| Crystal | Symmetry | System | Method | Result |
|---|---|---|---|---|
| HfTaTeSSe₂ | No. 12 | -1.6% biaxial strain in the (010) plane | r2SCAN+D3(BJ) | distance from tellurium to the furthest atom in its first coordination sphere 2.803 angstrom; out-of-plane strain ε⊥ for the (010) orientation 0.402 % |
| InGaAlTe₃ | No. 8 | +1.6% biaxial strain in the (001) plane | HSE06+D3 | distance from tellurium to the furthest atom in its first coordination sphere 2.856 angstrom; out-of-plane strain ε⊥ for the (001) orientation -0.435 % |